{"formula": "Al2Sn3N4", "sg": "P3m1", "xc": "r2SCAN+rVV10", "remark": "the magnetic order is undecided", "size of the spin polarisation at Fermi level [%]": 4}